{"compound": "ordered W0.75Mo0.25Se1.5S0.5", "space_group": "P3m1", "system": "T = 300 K", "method": "r2SCAN+rVV10", "lattice heat conductivity [W/m-K]": 49, "isotopically pure κph [W/m-K]": 55, "phonon thermal conductivity for a grain size of 100 nm [W/m-K]": 18, "thermal diffusivity of the lattice [mm²/s]": 26, "heat capacity at constant volume (Cv) [MJ/(m³ K)]": 1.87, "heat-capacity-weighted phonon–phonon linewidth in per cent of frequency": 0.21}
{"compound": "LaFeCN", "space_group": "P4/nmm", "method": "PET-OMat-S (machine-learned potential)", "remark": "without LO-TO splitting", "highest phonon wavenumber at q = 0 (without LO–TO splitting) [cm⁻¹]": 807}
{"compound": "Ca3TaN3", "space_group": "Cmcm", "method": "DFT (r2SCAN)", "stiffness matrix element C11 [GPa]": 166, "stiffness matrix element C12 [GPa]": 83.2, "stiffness matrix element C13 [GPa]": 55.7, "stiffness matrix element C22 [GPa]": 121, "stiffness matrix element C23 [GPa]": 46.1, "stiffness matrix element C33 [GPa]": 148}
{"compound": "CaNi4As3", "space_group": "P4/mmm", "method": "DFT (r2SCAN)", "bulk modulus K [GPa]": 111}
{"compound": "ordered CdSiAs1.5P0.5", "space_group": "C2", "method": "DFT (r2SCAN)", "B/G": 1.97, "vl [km/s]": 5.01, "transverse sound velocity [km/s]": 2.76, "average speed of sound [km/s]": 3.07, "Debye temp. [K]": 321, "lower limit of lattice thermal conductivity [W/m-K]": 0.72}
{"compound": "K3LaSi2O7", "space_group": "P63/mmc", "method": "DFT (r2SCAN)", "conduction-band density-of-states effective mass [m₀]": 0.61, "effective density of states for electrons at T = 300 K [per cm³]": 1.2e+19, "ΔE to next CB [eV]": 0.41, "effective mass of a hole (m*h) [m₀]": 2.6, "hole density-of-states effective mass [m₀]": 4.1, "Nv at 300 K [per cm³]": 2.1e+20}
{"compound": "Sn2O(CN2)", "space_group": "Pccn", "system": "(100) surface, ending in half a plane of N over half a plane of C, Sn, half a plane of N and O, from the bulk band edges", "method": "hybrid DFT (HSE06)", "CBM depth below vacuum [eV]": 3.37}
{"compound": "Pd5Cu", "space_group": "C2/m", "method": "r2SCAN with spin–orbit coupling", "spin-only magnetisation [T]": 0.21}
{"compound": "Mn2Co5Ga3", "space_group": "R-3m", "method": "DFT (r2SCAN)", "rigidity modulus [GPa]": 93.0, "Young's modulus [GPa]": 238, "Poisson's ratio (μ)": 0.28, "mass per unit volume [g cm⁻³]": 8.78, "hydrostatic bulk modulus [GPa]": 180, "elastic anisotropy index Aᵁ": 1.6}
{"compound": "Ag4GaAl7", "space_group": "P-3m1", "method": "DFT (r2SCAN)", "stiffness matrix element C11 [GPa]": 120, "stiffness matrix element C12 [GPa]": 72.9, "stiffness matrix element C13 [GPa]": 83.4, "stiffness matrix element C33 [GPa]": 154, "stiffness matrix element C44 [GPa]": 46.3, "stiffness matrix element C14 [GPa]": -10.1}
{"compound": "GdBe2B4O8(BO3)", "space_group": "Pna21", "method": "DFT (r2SCAN)", "number of 5d electrons per gadolinium atom in filled states": 1.1, "occupied Gd 5d band center relative to the valence band maximum [eV]": -2.88, "number of 4f electrons per gadolinium atom in filled states": 7.1, "occupied Gd 4f band center relative to the valence band maximum [eV]": -2.47, "number of 2p electrons per boron atom in filled states": 1.1, "occupied B 2p band center relative to the valence band maximum [eV]": -4.83}
{"compound": "Hf5MoFe4", "space_group": "P4/mmm", "method": "DFT (r2SCAN)", "Vzz(Mo) [×10²¹ V/m²]": 2.22, "Mo-site field-gradient asymmetry parameter": 0.00, "Mo quadrupolar coupling constant CQ (absolute value) [MHz]": 1.18, "maximum molybdenum nuclear quadrupole resonance (NQR) frequency [MHz]": 0.354}
{"compound": "ordered ZnSiAs1.5P0.5", "space_group": "C2", "system": "O_P defect", "method": "hybrid DFT (HSE06)", "transition level ε(1+/1−) measured from the VBM [eV]": 1.18, "transition level ε(1+/1−) measured down from the CBM [eV]": 0.61}
{"compound": "ordered Zr0.5Ti0.5Te2", "space_group": "C2/m", "method": "r2SCAN+rVV10", "remark": "metallic, and in good metals electrons carry most of the heat", "B/G": 1.45, "vl [km/s]": 2.99, "transverse sound velocity [km/s]": 1.79, "average speed of sound [km/s]": 1.98, "Debye temp. [K]": 192, "lower limit of lattice thermal conductivity [W/m-K]": 0.39}
{"compound": "Y2OSeF2", "space_group": "P6_3/m", "method": "DFT (r2SCAN)", "electron effective mass in the ab plane [m₀]": 5.7, "electron effective mass along c [m₀]": 1.6}
{"compound": "K4ZnBi2", "space_group": "R-3m", "method": "DFT (PBEsol)", "computed band gap [eV]": 0.47}